Within r²SCAN, rhombohedral Ni2RhAl4 [R-3m] is found to have a volume of the conventional unit cell (hexagonal axes, 21 atoms) of 282.8 Å³ and a volume per atom of 13.47 Å³. Within LDA, orthorhombic AlInAsBi [Pmm2] is found to have a volume of the conventional unit cell (4 atoms) of 116.9 Å³ and a volume per atom of 29.22 Å³. CV2 [P-3m1] was studied in HSE06, where its volume of the conventional unit cell (Z = 1) equals 31.46 Å³ and its volume per atom equals 10.49 Å³. cubic Cu2O [Pn-3m] was studied in PBEsol+D3, where its volume of the conventional unit cell (Z = 2) equals 74.46 Å³. Ni2Pd2Pt5 [I4/mmm] was studied in r²SCAN, where its volume of the conventional unit cell (Z = 2) equals 256.7 Å³. Within r²SCAN, monoclinic LiBeBO3 [P2_1] is found to have a volume of the conventional unit cell of 94.20 Å³, a number of atoms in the cell of 12 and a volume per atom of 7.850 Å³. Within r²SCAN, tetragonal Cr3Pt4Ga [P4/mmm] is found to have a volume of the conventional unit cell of 116.2 Å³ and a number of atoms in the cell of 8. hexagonal HfNiAs [P6_3/mmc] was studied in AM05, where its volume of the conventional unit cell (Z = 2) equals 91.24 Å³.